DFT results

Within r2SCAN+SOC, Nb2FeNi3 [P63/mmc] is found to have a spin magnetisation of 0.61 T.

A neutral copper vacancy (V_Cu) in monoclinic CuHg2InSe4 [Cm] (Cu-rich) was studied in r²SCAN, where its E_form equals 0.59 eV.

Within r²SCAN, Sc3Cu2Ag3 [P-62m] is found to have an incompressibility of 92 GPa.

Within PBEsol+D3(BJ), CsRb2TlCl4 [I4/mmm] (remark: doubtful: it includes the strain energy of another functional's geometry) is found to have a mixing energy relative to Rb3TlCl4 and Cs3TlCl4 in the I4/mmm structure of 4.424 meV/atom.

Mg4LaIn3 [P4/mmm] was studied in HSE06, where its heat of formation equals -0.29 eV per atom.

Within r²SCAN, hexagonal Y3Rh9Zn3Si2 [P-62m] is found to have a ⟨V_Bader⟩(Y) of 13.5 Å^3, a ⟨V_Bader⟩(Rh) of 18.7 Å^3, a ⟨V_Bader⟩(Zn) of 12.2 Å^3 and a ⟨V_Bader⟩(Si) of 10.1 Å^3.

Within r2SCAN+SOC, CaScO(AsO4) [C2/c] is found to have a valence-band spin splitting of 0.00 meV, a valence-band spin-splitting coefficient α of 0.00 eV Å, a magnitude of the conduction-band spin splitting of 0.00 meV and a conduction-band spin-splitting coefficient α of 0.00 eV Å.

The (001) surface of LuVO3 [Pnma] (5.1 Å film) was studied in WC, where its net magnetization equals 0.40 μ_B/atom.

Within r²SCAN, orthorhombic Pb5STe3Se [Imm2] is found to have an orientationally averaged effective hole mass (harmonic average) of 0.162 m_0.

a hexagonal La2Ni2GeSi(0001) slab [P-6m2] (top layer a half-occupied layer of La, then NiSi) was studied in r²SCAN, where its work function φ equals 1.70 eV.

Within r²SCAN, tetragonal BaAuIn2Al [I4mm] is found to have a shear elastic modulus of 30.0 GPa, a Young's modulus E of 76.4 GPa, a Poisson's ratio σ of 0.27, a mass per unit volume of 7.53 g cm⁻³, a bulk modulus of elasticity of 56.3 GPa and a universal anisotropy of 0.37.

Within PBEsol, trigonal CsLiGeF6 [P312] ((0001) plane strained biaxially by -3%) is found to have a lowest Γ-point phonon frequency excluding acoustic modes (imaginary reported as negative) of 51.38 cm^-1.